First-principles data

At the HSE06 on a learned potential's paths level, Y vacancy migration in yttrium scandium oxide Y$_{3}$ScO$_{6}$ in No. 206 (ion charge: 3, path: the easiest) shows a migration barrier via the ion's own sites only of 2.30 eV.